Computed values

Task: estimate the r2SCAN+rVV10 result for a TiB2(0001)/YFeO3(110) junction.
Answer: smallest cross-interface atomic separation 2.04 angstrom and dipole-induced potential shift at the interface 0.47 eV

Task: estimate the r2SCAN+rVV10 result for a ZnGa2O4(100)/AgGaS2(101) junction.
Answer: smallest cross-interface atomic separation 1.83 angstrom